Calculated properties

Compound  Symmetry  Functional  Result
Zr3HfSTe7  P3m1  rVV10  unit cell volume 363.9 Å³; number of formula units Z 1
Al2Y2La  Cmmm  r2SCAN  conventional cell volume (10 atoms) 276.5 Å³
cubic HgTe  F-43m  B3LYP  conventional cell volume 301.9 Å³; number of formula units Z 4
FeNiF6  R-3  PBEsol  cell volume V (hexagonal axes) 283.6 Å³; number of formula units Z 3